1. BaPuO₄(OH)·H₂O [P1̄, No. 2]: r²SCAN unit cell volume (Z = 2) 284.9 Å³, volume per atom 12.95 Å³
2. TaSe [R3̄m, No. 166]: r²SCAN+rVV10 volume of the unit cell (hexagonal axes) 252.1 Å³, number of atoms in the cell 12, volume per atom 21.01 Å³